DFT results

| Compound | Space group | Method | Result |
|---|---|---|---|
| HfK2O4Zn | I-4 | HSE06 | computed band gap 4.68 eV |
| AuGeSe | Pca21 | r²SCAN | 4p orbital population per Se atom (occupied states) 4.5; mean energy of the filled selenium 4p states measured from the Fermi level -3.55 eV |
| Pm-3m BaNbO3(100) on P63/mmc Re(10-10) | - | r2SCAN+rVV10 | separation work 3.27 J/m²; smallest cross-interface atomic separation 2.14 Å; CPD -2.46 eV |
| As2BaIrMn | I-4m2 | r²SCAN | stiffness matrix element C11 127 GPa; stiffness matrix element C12 34.7 GPa; stiffness matrix element C13 59.5 GPa; stiffness matrix element C33 96.9 GPa; stiffness matrix element C44 36.5 GPa; stiffness matrix element C66 37.7 GPa |